ordered Hf3In0.5Al0.5 [P4/mmm] by r2SCAN -> calculated E_gap with SO coupling 0.00 eV
Sr2Ir3PtSb4 [P-4m2] by r2SCAN -> calculated E_gap with SO coupling 0.00 eV
HgPo (mercury polonide) [Fm-3m] by r²SCAN+rVV10 -> calculated E_gap with SO coupling 0.00 eV
Sc3SiTe2 [C2/m] by HSE06 -> calculated E_gap with SO coupling 0.00 eV
3R-tantalum carbosulfide by HSE06 -> calculated E_gap with SO coupling 0.00 eV
CaAuGaAl2 [I4mm] by r2SCAN -> calculated E_gap with SO coupling 0.00 eV
TiTa2Ir3 [Cmmm] by r2SCAN -> calculated E_gap with SO coupling 0.00 eV
W(S0.872O0.128)2 [R3m], randomly mixed alloy by HSE06 -> calculated E_gap with SO coupling 1.62 eV, smallest vertical energy gap at the Brillouin-zone points calculated 2.46 eV, calculated bandgap bowing coefficient b -0.32 eV
ScRhPtAu [Pmmm] by r2SCAN -> calculated E_gap with SO coupling 0.00 eV
LaIrAl3 [I4mm] by r2SCAN -> calculated E_gap with SO coupling 0.00 eV
Rb3La3Ta5ReO21 [P1] by r²SCANh -> calculated E_gap with SO coupling 1.72 eV, ρ 6.95 g/cm^3, ΔE vs. competing phases 24 meV atom⁻¹
MgMoIr2 [P4/mmm] by r2SCAN -> calculated E_gap with SO coupling 0.00 eV